First-principles data

Q: What does DFT-r2SCAN give for B2 P1 Rh6 (No. 12) (remark: metallic, and in good metals electrons carry most of the heat)?
A: The Pugh ratio (K/G) is 3.28, the speed of longitudinal sound waves is 5.79 km s⁻¹, the shear sound velocity is 2.70 km s⁻¹, the average speed of sound is 3.04 km s⁻¹, the Debye temperature θ_D is 387 K and the minimum phonon thermal conductivity is 1.1 W/m·K.

Task: estimate the DFT-r2SCAN result for half-Heusler LuPtSb (No. 216).
Answer: Pugh ratio (K/G) 2.03, speed of longitudinal sound waves 3.99 km s⁻¹, shear sound velocity 2.17 km s⁻¹, average speed of sound 2.42 km s⁻¹, Debye temperature θ_D 255 K and minimum phonon thermal conductivity 0.58 W/m·K

Q: What does DFT-r2SCAN give for Ba1 O8 P2 Pd1 (No. 12)?
A: The Pugh ratio (K/G) is 1.77, the speed of longitudinal sound waves is 5.35 km s⁻¹, the shear sound velocity is 3.04 km s⁻¹, the average speed of sound is 3.38 km s⁻¹, the Debye temperature θ_D is 423 K and the minimum phonon thermal conductivity is 1.1 W/m·K.

Task: estimate the DFT-r2SCAN result for Ag3 Au2 Pd3 (No. 47) (remark: metallic, and in good metals electrons carry most of the heat).
Answer: Pugh ratio (K/G) 3.73, speed of longitudinal sound waves 3.85 km s⁻¹, shear sound velocity 1.71 km s⁻¹, average speed of sound 1.93 km s⁻¹, Debye temperature θ_D 226 K and minimum phonon thermal conductivity 0.63 W/m·K